Calculated properties

formula  symmetry  case  functional  remark  result
Be3HgTe4  P-43m  under biaxial strain of -3% in the (110) plane  r2SCAN  doubtful  ε∞ (isotropic average) 8.310; orientationally averaged refractive index in the long-wavelength limit 2.883
(100)-oriented La4ZnIn3 surface  P4/mmm  2 In (out of ZnIn3) termination above 4 La and, on the other side, ZnIn (out of ZnIn3) termination above 4 La  r2SCAN  -  average surface formation energy 1.07 J/m2; mean tensile surface stress averaged over in-plane directions 0.5 N/m
Na2CoGeO4  Pmn21  at 600 K  r2SCAN+U  -  median mean free path Λ of thermal energy carriers 19 nm; median phonon group velocity (heat-carrying modes) 2.7 km s⁻¹; median relaxation time τ of the heat carriers 6.1 ps
Cmc21 Rb2Se3(010) on Fm-3m LaN(100)  -  -  r2SCAN+rVV10 with HSE06 band edges  -  valence band offset Ev(Rb2Se3) − Ev(LaN) -0.295 eV; conduction band offset Ec(Rb2Se3) − Ec(LaN) 0.607 eV
As2SeS2  R-3m  -  r2SCAN+rVV10  -  energy above hull (E_hull) 119 meV atom⁻¹; cohesive energy 3.05 eV/atom; D_calc 4.57 g/cm^3
Sr2RhF7  P2_1/c  absolute temperature 300 K  r2SCAN  -  frequency at 50% cumulative lattice thermal conductivity for 100 nm grains 44 1/cm; frequency at 90% cumulative lattice thermal conductivity for 100 nm grains 149 1/cm
Sc5Pd6Cu  Immm  -  r2SCAN  -  CIE 1976 lightness 69; a* coordinate in CIELAB color space 4; b* (CIELAB color) 6; C*ab 8
HfTi4N  C2/c  -  r2SCAN  -  bulk elastic modulus 141 GPa
MgHg4STe4  Imm2  -3% uniaxial strain along [001]  PBEsol  without LO-TO splitting  ω_max(Γ) 319 1/cm
LaY2Mg3Ir2Pd  Amm2  -  r2SCAN  -  bulk elastic modulus 86 GPa
lanthanum zirconium oxide (La2Zr2O7)  C2/m  holes  HSE06 + spin-orbit coupling  -  largest ratio of power factor to scattering time at room temperature 17 ×10¹⁰ W/(m K² s); largest ratio of power factor to scattering time at 600 K 24 ×10¹⁰ W/(m K² s); largest ratio of power factor to scattering time at 900 K 26 ×10¹⁰ W/(m K² s)
ZrFe2GeC  Cmcm  -  r2SCAN  -  EFG Vzz (Zr) 6.31 ×10²¹ V/m²; asymmetry parameter of the electric field gradient at Zr 0.01; magnitude of e²qQ/h at the Zr site 26.9 MHz; highest-frequency Zr NQR line 8.06 MHz; EFG Vzz (Fe) -2.64 ×10²¹ V/m²; asymmetry parameter of the electric field gradient at Fe 0.87
La3Pd2Au9  Immm  -  r2SCAN  -  density of states at the Fermi level 0.33 per eV per atom
SrPt2O6  P-31m  at 300 K  r2SCAN  -  κ-weighted median phonon group velocity for transport along the most conductive direction 1.9 km s⁻¹; median phonon lifetime (heat-carrying modes, κ_max direction) 10 ps
CuHg2GaS4  I-4  -  r2SCAN  -  shear modulus G 24.0 GPa; Young's modulus 64.6 GPa; Poisson ratio 0.35; D_calc 6.26 g/cm^3; incompressibility K 69.9 GPa; A^U 1.0
V3MnFe2  P4/mmm  -  r2SCAN  -  magnetic moment 0.31 μB/atom
ZnIn2SnSb4  I-42m  holes  HSE06 + spin-orbit coupling  -  largest ratio of power factor to scattering time at room temperature 4.0 ×10¹⁰ W/(m K² s); largest ratio of power factor to scattering time at 600 K 12 ×10¹⁰ W/(m K² s); largest ratio of power factor to scattering time at 900 K 26 ×10¹⁰ W/(m K² s)
Sc4RhAu2Ga  R-3m  -  PBEsol  without LO-TO splitting  ω_max(Γ) 238 1/cm
Hf5TaC4  C2/m  -  r2SCAN  -  stiffness coefficient c46 23.7 GPa
Rb2ZrW3O12  C2  -  r2SCAN  -  electron effective mass in a direction tilted 18 degrees from the perpendicular to the ab plane 2.2 mₑ; effective electron mass in the b direction 2.6 mₑ; electron effective mass in a direction tilted 18 degrees from the a axis 26 mₑ
ZrNb2As  Cmcm  -  r2SCAN  -  imaginary dielectric function ε2 (interband only) at 0.5 eV 35; imaginary dielectric function ε2 (interband only) at 0.75 eV 35; imaginary dielectric function ε2 (interband only) at 1 eV 33; imaginary dielectric function ε2 (interband only) at 1.25 eV 30; imaginary dielectric function ε2 (interband only) at 1.5 eV 27; imaginary dielectric function ε2 (interband only) at 2 eV 22
ThNiSi  I4_1md  -  r2SCAN  -  energy below which phonons contribute half of the electrical resistivity at 77 K 10 meV
C3H12AlN  R3m  +2.4% biaxial strain in the (11-20) plane  HSE06+BSE  -  binding energy E_bind of the lowest momentum-direct exciton 2.078 eV; lowest optically allowed excitonic transition energy 4.678 eV; index of refraction at 589 nm (excitons included) 1.697
MgGa2S4  R-3m  at 300 K  r2SCAN+rVV10  -  median vg (heat carriers, lowest-κ direction) 2.0 km s⁻¹; median τ of heat-carrying phonons along the direction of lowest κ 200 ps
(210)-oriented Pt11In5 surface  P2/m  -  r2SCAN  -  work function Φ 4.89 eV
SrCaZnGa  F-43m  -  PBEsol  -  electron-phonon resistivity at 300 K 36.4 μΩ·cm
La3Co2Sn7  Cmmm  -  r2SCAN  -  ρλ along the worst axis 54.9 ×10⁻¹⁶ Ω m²; degree of transport spin polarisation 23 %
Rb2ReI4Br2  C2/m  -  r2SCAN+rVV10 shifted to the HSE06 gap  -  refractive index at 589 nm at 37° to the c axis 2.24; index of refraction at 589 nm along a principal axis tilted 3° from b 2.44; refractive index at 589 nm for light polarized at 11° to a 2.46
PaPt3  P6_3/mmc  -  r2SCAN  -  ρλ along the worst axis 30.0 ×10⁻¹⁶ Ω m²
Ba2CdTeO6  R-3  under biaxial strain of +1.2% in the (0001) plane  PBEsol  -  frequency of the lowest Γ-point optical mode (negative values denote imaginary frequencies) 65.04 1/cm; ε∞ (isotropic average) 4.776; orientationally averaged refractive index in the long-wavelength limit 2.185
Fe in place of Al or Ga at the interface of Al0.25Ga0.75N on GaN(0001)  -  2.85×10¹⁴ per cm²  HSE06  -  interface segregation energy with respect to a bulk-like site in GaN -0.02 eV; interface segregation energy with respect to a bulk-like site in Al0.25Ga0.75N 0.00 eV; impurity energy difference (Al0.25Ga0.75N bulk minus GaN bulk) -0.02 eV; shift in band alignment of Al0.25Ga0.75N with respect to GaN 0.00 eV
SiO2(110) (I-42d) with a trigonal Zr5Te6(11-20) overlayer  -  -  r2SCAN+rVV10  -  shortest distance across the interface 1.93 Å